monoclinic As$_3$CsO$_8$ (C2/c, No. 15), at 600 K by r2SCAN -> lattice thermal conductivity (k$_L$) 1.6 W/m·K, isotopically pure lattice thermal conductivity 1.6 W/m·K, κ$_L$ at 100 nm grain size 1.4 W/m·K, lattice contribution to the thermal diffusivity 0.61 mm²/s, ρc_v 2.53 MJ/(m³ K), heat-capacity-weighted relative anharmonic linewidth (% of phonon frequency) 4.1
tetragonal caesium hexatantalate (I4/m, No. 87), at 300 K by r2SCAN -> lattice thermal conductivity (k$_L$) 0.50 W/m·K, isotopically pure lattice thermal conductivity 0.51 W/m·K, κ$_L$ at 100 nm grain size 0.46 W/m·K, lattice contribution to the thermal diffusivity 0.32 mm²/s, ρc_v 1.59 MJ/(m³ K), heat-capacity-weighted relative anharmonic linewidth (% of phonon frequency) 2.9
monoclinic Ba$_2$F$_2$O$_9$Ti$_4$ (C2/m, No. 12), at 300 K by r2SCAN -> lattice thermal conductivity along the a axis 2.7 W/m·K, κ$_L$,b 4.6 W/m·K, κ$_L$,c 2.8 W/m·K
PbFCl-type strontium fluoride chloride, at 300 K by r2SCAN -> lattice thermal conductivity along the a axis 3.9 W/m·K, κ$_L$,b 3.9 W/m·K, κ$_L$,c 2.1 W/m·K
AgGeSiP3 (Cm), at 300 K by r2SCAN -> lattice thermal conductivity along the a axis 8.7 W/m·K, κ$_L$,b 14 W/m·K, κ$_L$,c 8.9 W/m·K
V8N (P42/mnm), at 300 K by r2SCAN (remark: metallic, and in good metals electrons carry most of the heat; the lattice part leaves out scattering by electrons, so may be too high) -> lattice thermal conductivity (k$_L$) 42 W/m·K, isotopically pure lattice thermal conductivity 42 W/m·K, κ$_L$ at 100 nm grain size 24 W/m·K, lattice contribution to the thermal diffusivity 15 mm²/s, ρc_v 2.86 MJ/(m³ K), heat-capacity-weighted relative anharmonic linewidth (% of phonon frequency) 0.26
Ca2OTe (P4/nmm), at 600 K by r2SCAN -> lattice thermal conductivity along the a axis 2.7 W/m·K, κ$_L$,b 2.7 W/m·K, κ$_L$,c 2.0 W/m·K
tetragonal Cu$_6$NbS$_8$Ta (P$\bar{4}$m2, No. 115), at 300 K by r2SCAN -> lattice thermal conductivity along the a axis 4.0 W/m·K, κ$_L$,b 4.0 W/m·K, κ$_L$,c 4.1 W/m·K
monoclinic CrOSe (C2/m, No. 12), at 600 K by r2SCAN -> lattice thermal conductivity (k$_L$) 8.8 W/m·K, isotopically pure lattice thermal conductivity 9.0 W/m·K, κ$_L$ at 100 nm grain size 5.6 W/m·K, lattice contribution to the thermal diffusivity 3.5 mm²/s, ρc_v 2.54 MJ/(m³ K), heat-capacity-weighted relative anharmonic linewidth (% of phonon frequency) 2.5
trigonal Ca$_{10}$O$_{26}$P$_6$ (P$\bar{3}$, No. 147), at 300 K by r2SCAN -> lattice thermal conductivity along the a axis 1.6 W/m·K, κ$_L$,b 1.6 W/m·K, κ$_L$,c 1.8 W/m·K
melilite-type Be$_2$GeO$_7$Sm$_2$, at 600 K by r2SCAN -> lattice thermal conductivity along the a axis 3.5 W/m·K, κ$_L$,b 3.5 W/m·K, κ$_L$,c 3.9 W/m·K
WTe2 (R3m), at 600 K by r²SCAN+rVV10 -> lattice thermal conductivity along the a axis 13 W/m·K, κ$_L$,b 13 W/m·K, κ$_L$,c 0.90 W/m·K
monoclinic F$_7$SiY (P2$_1$, No. 4), at 600 K by r2SCAN -> lattice thermal conductivity (k$_L$) 1.5 W/m·K, isotopically pure lattice thermal conductivity 1.5 W/m·K, κ$_L$ at 100 nm grain size 1.4 W/m·K, lattice contribution to the thermal diffusivity 0.47 mm²/s, ρc_v 3.10 MJ/(m³ K), heat-capacity-weighted relative anharmonic linewidth (% of phonon frequency) 6.0
monoclinic AgAlCdTe$_3$ (Cm, No. 8), at 300 K by r²SCAN+rVV10 -> lattice thermal conductivity along the a axis 1.5 W/m·K, κ$_L$,b 2.2 W/m·K, κ$_L$,c 1.5 W/m·K
trigonal BBa$_2$BrO$_3$ (P$\bar{3}$m1, No. 164), at 300 K by r2SCAN -> lattice thermal conductivity (k$_L$) 1.8 W/m·K, isotopically pure lattice thermal conductivity 1.8 W/m·K, κ$_L$ at 100 nm grain size 1.3 W/m·K, lattice contribution to the thermal diffusivity 1.2 mm²/s, ρc_v 1.53 MJ/(m³ K), heat-capacity-weighted relative anharmonic linewidth (% of phonon frequency) 2.9
γ-palladium dichloride (P2$_1$/c, No. 14), at 600 K by r²SCAN+rVV10 -> lattice thermal conductivity along the a axis 1.0 W/m·K, κ$_L$,b 1.7 W/m·K, κ$_L$,c 4.6 W/m·K